DFT results

formula	space group	theory	result
zinc-blende AlP	-	DFT-PBEsol	unit cell volume 163.5 Å³; number of formula units Z 4
Hg2ZnSTe2	I-4m2	vdW-DF2	unit cell volume 386.6 Å³; number of atoms in the cell 12
zinc-blende ZnSe	F-43m	rev-vdW-DF2	unit cell volume 188.2 Å³; number of atoms in the cell 8; volume per atom 23.53 Å³
Cs2AgCl7	I4/mmm	BEEF-vdW	unit cell volume 685.0 Å³; number of atoms in the cell 20
Ti3Ir	Fm-3m	DFT-r2SCAN	unit cell volume (16 atoms) 245.7 Å³
ordered HgBe2Se0.5Te2.5	P3m1	DFT-HSE06	unit cell volume (12 atoms) 305.1 Å³
Cd2Mg2S3Se	Pmm2	DFT (LDA)	unit cell volume (8 atoms) 190.2 Å³
MoGa6	Fm-3m	DFT (LDA)	unit cell volume 458.1 Å³; number of atoms in the cell 28
Sc3Zn4Si2	P-62m	DFT-PBEsol	unit cell volume 144.4 Å³; number of formula units Z 1
ordered MgSi0.5Ge0.5P0.5Sb1.5	P1	DFT-HSE06	unit cell volume 224.2 Å³; number of atoms in the cell 8
SrMg2PAs	P4mm	PET-OMAD-S (machine-learned potential)	unit cell volume (Z = 1) 133.1 Å³
rh-In2O3	-	PET-OMat-S+D3(BJ) (machine-learned potential)	unit cell volume (hexagonal axes) 391.3 Å³; number of atoms in the cell 30
NbCoSi2	P4/nmm	PET-OMat-S (machine-learned potential)	unit cell volume (8 atoms) 111.0 Å³; volume per atom 13.87 Å³
YNiAs2	P4/nmm	DFT-r2SCAN	unit cell volume 146.1 Å³; number of atoms in the cell 8; volume per atom 18.26 Å³
B2PSb	R3m	DFT-r2SCAN	unit cell volume (hexagonal axes, Z = 3) 178.0 Å³; volume per atom 14.83 Å³
CaMg4Sc	P-6m2	DFT-PBEsol	unit cell volume (Z = 2) 301.1 Å³
V2RhPd	P4/mmm	PET-OMat-S (machine-learned potential)	unit cell volume 55.78 Å³; number of atoms in the cell 4; volume per atom 13.94 Å³
NiPd3Pt12	P4/mmm	DFT-r2SCAN	unit cell volume (16 atoms) 239.2 Å³
NbV6Sn6	P6/mmm	DFT-r2SCAN	unit cell volume (13 atoms) 235.4 Å³; volume per atom 18.11 Å³
Cs4RbAu5	P4/mmm	DFT-r2SCAN	unit cell volume 380.4 Å³; number of atoms in the cell 10
β-Si3N4	-	WC	unit cell volume 147.7 Å³; number of atoms in the cell 14
FePt2Ni	P4/mmm	SevenNet-l3i5 (machine-learned potential)	unit cell volume (Z = 1) 55.20 Å³
CsCaN3O6	R3	DFT-HSE06	unit cell volume (hexagonal axes) 527.3 Å³; number of atoms in the cell 33; volume per atom 15.98 Å³
ZnFeTiO4	Imma	r2SCAN+U	unit cell volume 306.9 Å³; number of formula units Z 4
hexagonal La2O3	P-3m1	SevenNet-l3i5+D3(BJ) (machine-learned potential)	unit cell volume 81.06 Å³; number of atoms in the cell 5
YbTe	Fm-3m	rev-vdW-DF2	unit cell volume 241.8 Å³; number of formula units Z 4; volume per atom 30.23 Å³
Cu2SiS3	Imm2	DFT-r2SCAN	unit cell volume 209.3 Å³; number of atoms in the cell 12; volume per atom 17.44 Å³
KCu3O2	P2	MACE-MPA-0 (machine-learned potential)	unit cell volume (12 atoms) 197.9 Å³; volume per atom 16.49 Å³
NdRhCl	R-3m	rev-vdW-DF2	unit cell volume (hexagonal axes, Z = 6) 452.5 Å³
H4CaMgO4	C2/m	LDA+U	unit cell volume (20 atoms) 172.4 Å³
ordered Al0.5Ga0.5	Pnma	DFT-PBEsol	unit cell volume 141.6 Å³; number of atoms in the cell 8; volume per atom 17.70 Å³
Pb7S5Se2	P-1	DFT-r2SCAN	unit cell volume (Z = 1) 384.1 Å³; volume per atom 27.44 Å³